[r²SCAN+rVV10] SnTe2 (I4/mmm): unscreened plasma energy of the conduction electrons = 4.59 eV, lowest principal unscreened plasma frequency = 0.68 eV, lowest plasmon energy = 15.25 eV, −ε′/ε″ (633 nm) = 0.04, solar absorptance of an opaque sample = 41 %, visible light transmission (VLT) through a 10 nm film = 19 %
[r²SCAN+rVV10] Sr2PdSi (R3m): unscreened plasma energy of the conduction electrons = 3.14 eV, lowest principal unscreened plasma frequency = 1.03 eV, lowest plasmon energy = 3.69 eV, transparency window width above the plasmon energy = 0.00 eV, −ε′/ε″ (633 nm) = 1.1, solar absorptance of an opaque sample = 41 %
[r2SCAN] YRh4Ga2Al (R-3m): unscreened plasma energy of the conduction electrons = 4.02 eV, lowest principal unscreened plasma frequency = 2.75 eV, lowest plasmon energy = 17.19 eV, solar absorptance of an opaque sample = 46 %, visible light transmission (VLT) through a 10 nm film = 23 %, spectral extent of optical hyperbolicity = 0.00 eV
[r²SCAN+rVV10] Y6Sn2BiSe3 (C2/m): unscreened plasma energy of the conduction electrons = 3.14 eV, lowest principal unscreened plasma frequency = 3.05 eV, lowest plasmon energy = 15.25 eV, solar absorptance of an opaque sample = 61 %, visible light transmission (VLT) through a 10 nm film = 38 %, spectral extent of optical hyperbolicity = 0.00 eV
[r2SCAN] BaNi3Si2 (P6_3/mmc): unscreened plasma energy of the conduction electrons = 4.81 eV, lowest principal unscreened plasma frequency = 1.56 eV, lowest plasmon energy = 12.23 eV, −ε′/ε″ (633 nm) = 0.22, solar absorptance of an opaque sample = 42 %, visible light transmission (VLT) through a 10 nm film = 42 %
[r2SCAN] Hf2ZrBi (P4/mmm): unscreened plasma energy of the conduction electrons = 3.51 eV, lowest principal unscreened plasma frequency = 3.37 eV, lowest plasmon energy = 17.16 eV, solar absorptance of an opaque sample = 48 %, visible light transmission (VLT) through a 10 nm film = 20 %, spectral extent of optical hyperbolicity = 0.00 eV
[r2SCAN] SrAu5Sb2 (Immm): unscreened plasma energy of the conduction electrons = 4.56 eV, lowest principal unscreened plasma frequency = 4.19 eV, lowest plasmon energy = 10.32 eV, −ε′/ε″ (633 nm) = 0.13, solar absorptance of an opaque sample = 42 %, visible light transmission (VLT) through a 10 nm film = 26 %
[r2SCAN] BaLaCu2Si2 (P-3m1): unscreened plasma energy of the conduction electrons = 3.34 eV, lowest principal unscreened plasma frequency = 1.01 eV, lowest plasmon energy = 11.84 eV, −ε′/ε″ (633 nm) = 0.31, solar absorptance of an opaque sample = 48 %, visible light transmission (VLT) through a 10 nm film = 53 %
[r2SCAN] LuPt (Pnma): unscreened plasma energy of the conduction electrons = 4.24 eV, lowest principal unscreened plasma frequency = 3.49 eV, lowest plasmon energy = 13.75 eV, −ε′/ε″ (633 nm) = 0.01, solar absorptance of an opaque sample = 43 %, visible light transmission (VLT) through a 10 nm film = 32 %
[r2SCAN] ScMgGa2 (P4/mmm): unscreened plasma energy of the conduction electrons = 5.49 eV, lowest plasmon energy = 14.18 eV, solar absorptance of an opaque sample = 38 %, visible light transmission (VLT) through a 10 nm film = 13 %, spectral extent of optical hyperbolicity = 0.00 eV, mean imaginary dielectric constant ε₂ due to interband transitions at wavelengths of 800 to 2500 nm = 20
[r2SCAN] NbNi7As2 (I4/mmm): unscreened plasma energy of the conduction electrons = 2.77 eV, lowest principal unscreened plasma frequency = 1.86 eV, lowest plasmon energy = 17.42 eV, −ε′/ε″ (633 nm) = 0.22, solar absorptance of an opaque sample = 38 %, visible light transmission (VLT) through a 10 nm film = 18 %
[r2SCAN] BaPt3 (R-3m): unscreened plasma energy of the conduction electrons = 5.57 eV, lowest principal unscreened plasma frequency = 1.54 eV, lowest plasmon energy = 20.43 eV, −ε′/ε″ (633 nm) = 0.43, solar absorptance of an opaque sample = 41 %
[r2SCAN] L10 PdPt: unscreened plasma energy of the conduction electrons = 7.66 eV, lowest principal unscreened plasma frequency = 7.39 eV, −ε′/ε″ (633 nm) = 1.1, solar absorptance of an opaque sample = 21 %, visible light transmission (VLT) through a 10 nm film = 19 %, spectral extent of optical hyperbolicity = 0.00 eV
[r²SCAN+rVV10] La2Pt2Te (I4/mmm): unscreened plasma energy of the conduction electrons = 2.76 eV, lowest principal unscreened plasma frequency = 1.98 eV, lowest plasmon energy = 12.82 eV, solar absorptance of an opaque sample = 56 %, visible light transmission (VLT) through a 10 nm film = 36 %, spectral extent of optical hyperbolicity = 0.00 eV
[r2SCAN] Mg3ZrAg4 (P4/mmm): unscreened plasma energy of the conduction electrons = 6.20 eV, lowest principal unscreened plasma frequency = 5.26 eV, lowest plasmon energy = 9.66 eV, −ε′/ε″ (633 nm) = 0.51, solar absorptance of an opaque sample = 28 %, visible light transmission (VLT) through a 10 nm film = 31 %
[r2SCAN] Ba4Pd3Ga (Pmm2): unscreened plasma energy of the conduction electrons = 2.52 eV, lowest principal unscreened plasma frequency = 1.48 eV, lowest plasmon energy = 6.23 eV, solar absorptance of an opaque sample = 51 %, visible light transmission (VLT) through a 10 nm film = 39 %, spectral extent of optical hyperbolicity = 0.00 eV
[r2SCAN] CaPtGa4 (Cmcm): unscreened plasma energy of the conduction electrons = 5.14 eV, lowest principal unscreened plasma frequency = 4.26 eV, lowest plasmon energy = 14.17 eV, −ε′/ε″ (633 nm) = 0.44, solar absorptance of an opaque sample = 32 %, visible light transmission (VLT) through a 10 nm film = 19 %
[r2SCAN] FeRh2Cu (Fm-3m): unscreened plasma energy of the conduction electrons = 3.06 eV, lowest plasmon energy = 8.47 eV, −ε′/ε″ (633 nm) = 0.19, solar absorptance of an opaque sample = 32 %, visible light transmission (VLT) through a 10 nm film = 14 %, mean imaginary dielectric constant ε₂ due to interband transitions at wavelengths of 800 to 2500 nm = 62
[r2SCAN] YPt3Sb (I4mm): unscreened plasma energy of the conduction electrons = 3.56 eV, lowest principal unscreened plasma frequency = 3.37 eV, lowest plasmon energy = 13.13 eV, solar absorptance of an opaque sample = 46 %, visible light transmission (VLT) through a 10 nm film = 22 %, spectral extent of optical hyperbolicity = 0.00 eV
[r2SCAN] ScNi2In (Pmma): unscreened plasma energy of the conduction electrons = 4.25 eV, lowest principal unscreened plasma frequency = 3.62 eV, lowest plasmon energy = 12.52 eV, −ε′/ε″ (633 nm) = 0.21, solar absorptance of an opaque sample = 39 %, visible light transmission (VLT) through a 10 nm film = 25 %
[r2SCAN] LaCuIn (P-62m): unscreened plasma energy of the conduction electrons = 2.54 eV, lowest principal unscreened plasma frequency = 2.14 eV, lowest plasmon energy = 12.03 eV, −ε′/ε″ (633 nm) = 0.05, solar absorptance of an opaque sample = 41 %, visible light transmission (VLT) through a 10 nm film = 20 %
[r2SCAN] ScRuGa3 (Pm-3m): unscreened plasma energy of the conduction electrons = 3.62 eV, lowest plasmon energy = 16.74 eV, solar absorptance of an opaque sample = 46 %, visible light transmission (VLT) through a 10 nm film = 20 %, mean imaginary dielectric constant ε₂ due to interband transitions at wavelengths of 800 to 2500 nm = 23
[r2SCAN] LaZn3 (R-3m): unscreened plasma energy of the conduction electrons = 4.24 eV, lowest principal unscreened plasma frequency = 4.02 eV, lowest plasmon energy = 12.19 eV, −ε′/ε″ (633 nm) = 0.39, solar absorptance of an opaque sample = 33 %, visible light transmission (VLT) through a 10 nm film = 19 %
[r2SCAN] Mn5Si3-type Y5Si3: unscreened plasma energy of the conduction electrons = 1.74 eV, lowest plasmon energy = 14.22 eV, solar absorptance of an opaque sample = 52 %, visible light transmission (VLT) through a 10 nm film = 29 %, spectral extent of optical hyperbolicity = 0.00 eV, mean imaginary dielectric constant ε₂ due to interband transitions at wavelengths of 800 to 2500 nm = 18